When monoclinic Cd₆Te₃S₂Se [Cm, No. 8] is calculated with PET-OMat-S (machine-learned potential), the conventional cell volume is 758.1 Å³, the number of formula units Z is 2 and the volume per atom is 31.59 Å³.

When tetragonal TbNi₂As₂ [P4/nmm, No. 129] is calculated with DFT (r2SCAN), the conventional cell volume is 158.7 Å³, the number of atoms in the cell is 10 and the volume per atom is 15.87 Å³.

When tetragonal Rb₂ZnSiTe₄ [I4̄2m, No. 121] is calculated with PBE0, the conventional cell volume is 554.2 Å³ and the number of formula units Z is 2.

When hexagonal SrBe₃O₄ [P6̄2c, No. 190] is calculated with DFT-PBEsol, the conventional cell volume (16 atoms) is 161.9 Å³.

When Zn2Mn3O8 [P4332] is calculated with DFT (r2SCAN), the conventional cell volume (Z = 4) is 545.0 Å³.

When orthorhombic PrFe₂SiGe [Cmcm, No. 63] is calculated with DFT-PBEsol, the conventional cell volume is 305.6 Å³ and the number of atoms in the cell is 20.

We ran DFT (r2SCAN) on CsMnCu3Au4 [Cm] and found that its conventional cell volume is 374.8 Å³, its number of formula units Z is 2 and its volume per atom is 20.82 Å³.

We ran DFT (r2SCAN) on rhombohedral manganese selenophosphate [R3̄, No. 148] and found that its conventional cell volume (hexagonal axes, Z = 6) is 740.7 Å³.